First-principles data

Co2NiZnN (P4/mmm) | r²SCAN | average imaginary part of the interband relative permittivity (800–2500 nm): 24
InY₅ (P4/mmm, #123) | r²SCAN | average imaginary part of the interband relative permittivity (800–2500 nm): 27
Ti2Se2S (R-3m) | r2SCAN+rVV10 | average imaginary part of the interband relative permittivity (800–2500 nm): 18